Simulation summary

| Compound | Space group | Method | Result |
|---|---|---|---|
| orthorhombic O3SmTi | - | r²SCAN+U | rms displacement along one axis at 0 K (Sm) 0.032 Å; rms displacement along one axis at 0 K (Ti) 0.037 Å; rms displacement along one axis at 0 K (O) 0.056 Å |
| PtGaCrO6 | P42nm | DFT (r2SCAN) | rms displacement along one axis at 0 K (Pt) 0.023 Å; rms displacement along one axis at 0 K (Ga) 0.036 Å; rms displacement along one axis at 0 K (Cr) 0.035 Å; rms displacement along one axis at 0 K (O) 0.051 Å |